Ru8Si7As in Pm-3m
functional: r²SCAN
average energy of the filled Ru d states: -3.72 eV